Calculated properties

crystal	space group	method	result
La2Au3Zn2	Cmcm	r2SCAN	unscreened Drude plasma energy 3.31 eV; minimum Drude plasma frequency over polarization directions 2.19 eV; energy of the lowest-lying plasmon 12.26 eV; plasmonic FOM (−Re ε/Im ε) at 633 nm 0.49; solar absorptivity of the opaque material 35 %; luminous transmittance of a 10 nm thick film 32 %
Ru2NbSn	I4/mmm	r2SCAN	unscreened Drude plasma energy 4.01 eV; minimum Drude plasma frequency over polarization directions 2.10 eV; energy of the lowest-lying plasmon 20.83 eV; solar absorptivity of the opaque material 45 %; luminous transmittance of a 10 nm thick film 11 %; width of the hyperbolic region 0.49 eV
SrIrN	P42/mmc	r2SCAN	unscreened Drude plasma energy 5.53 eV; minimum Drude plasma frequency over polarization directions 1.25 eV; energy of the lowest-lying plasmon 13.42 eV; plasmonic FOM (−Re ε/Im ε) at 633 nm 0.72; solar absorptivity of the opaque material 41 %
BaAg2AlTe4	I-42m	r2SCAN+rVV10	unscreened Drude plasma energy 1.92 eV; minimum Drude plasma frequency over polarization directions 1.52 eV; energy of the lowest-lying plasmon 12.84 eV; solar absorptivity of the opaque material 74 %; luminous transmittance of a 10 nm thick film 68 %; width of the hyperbolic region 0.00 eV